At the r²SCAN+rVV10 level, cubic C(100) covered by orthorhombic TaVO5(101) shows an ideal work of separation (W_sep) of 0.81 J/m², a minimum interfacial distance of 1.38 Å and an interface dipole barrier of 0.64 eV.